DFT results

Bi4As3Se (Pm)
functional: r²SCAN+rVV10
K0: 47 GPa

TlGaTe2 (I4/mcm)
functional: r²SCAN+rVV10
K0: 29 GPa